First-principles data

| formula | space group | theory | unscreened intraband plasma energy [eV] | smallest eigenvalue of the unscreened plasma frequency tensor [eV] | lowest plasmon energy [eV] | total solar absorptance of an opaque surface [%] | daylight transmission at 10 nm thickness [%] | bandwidth of hyperbolic dispersion [eV] |
|---|---|---|---|---|---|---|---|---|
| CuMo6Se6 | C2/m | r2SCAN+rVV10 | 1.41 | 0.68 | 21.22 | 59 | 27 | 0.00 |